DFT results

formula	theory	remark	result
YMg(111) on top of monoclinic MoO₂(010)	r2SCAN+rVV10	-	ideal work of separation 4.11 J m-2; minimum distance across the interface d_min 2.07 Å; contact potential difference Φ(film) − Φ(substrate) -3.22 eV
LaMg₂(100) on top of ScPd₃(100)	r2SCAN+rVV10	-	ideal work of separation 3.26 J m-2; minimum distance across the interface d_min 2.62 Å; contact potential difference Φ(film) − Φ(substrate) -1.77 eV
In(001) on top of ScPtSb(110)	r2SCAN+rVV10	this method failed a lab check: work of separation	ideal work of separation 1.39 J m-2
MgGeN₂(100) on top of ScAlN₂(010) [wurtzite (10-10)]	r2SCAN+rVV10	-	ideal work of separation 3.82 J m-2; minimum distance across the interface d_min 1.94 Å; interface dipole Δ 1.92 eV
TiSb₂(110) on top of BeS(110)	r2SCAN+rVV10	this method failed a lab check: work of separation	ideal work of separation 0.651 J m-2
LuS(100) on top of SrTiO₃(100)	r2SCAN+rVV10	this method failed a lab check: work of separation	ideal work of separation 3.02 J m-2
Ag(001) on top of Ni₂Si(100) (Co2Si structure)	r2SCAN+rVV10	-	ideal work of separation 2.37 J m-2; adhesion energy Wad (capped at twice the metal's surface energy) 2.37 J m-2; contact angle (CA) 34 deg; equilibrium interfacial distance d0 1.80 Å
Cr₂AlC(0001) on top of Cu₃Al(100)	r2SCAN+rVV10	-	ideal work of separation 4.27 J m-2; minimum distance across the interface d_min 2.38 Å; contact potential difference Φ(film) − Φ(substrate) -0.25 eV
P21/c ZrO2(11-1) on Fm-3m Tl2PtCl6(100)	r2SCAN+rVV10	-	ideal work of separation 0.29 J m-2; minimum distance across the interface d_min 2.62 Å; interface dipole Δ 0.04 eV
Pmmn TaNi3(001) on Fm-3m Co(111)	r2SCAN+rVV10	-	ideal work of separation 4.80 J m-2; minimum distance across the interface d_min 2.38 Å; contact potential difference Φ(film) − Φ(substrate) -0.209 eV
Ag₃Sn(001) on top of Sc₂S₃(001)	r2SCAN+rVV10	this method failed a lab check: work of separation	ideal work of separation 0.68 J m-2
In(101) on top of Co₂MnAl(100)	r2SCAN+rVV10	-	ideal work of separation 2.72 J m-2; minimum distance across the interface d_min 2.57 Å; contact potential difference Φ(film) − Φ(substrate) -0.344 eV
GeSb₂Te₄(0001) on top of CaI₂(0001)	r2SCAN+rVV10	-	ideal work of separation 0.21 J m-2; minimum distance across the interface d_min 4.21 Å; interface dipole Δ 0.18 eV
LuPd(110) on top of hexagonal Si₃N₄(10-10)	r2SCAN+rVV10	this method failed a lab check: work of separation	ideal work of separation 2.93 J m-2
TaAs₂(100) on top of trigonal Si₃N₄(10-10)	r2SCAN+rVV10	this method failed a lab check: work of separation	ideal work of separation 2.01 J m-2
YF₃(010) on top of tetragonal GeO₂(110)	r2SCAN+rVV10	-	ideal work of separation 0.790 J m-2; minimum distance across the interface d_min 1.83 Å; interface dipole Δ -1.08 eV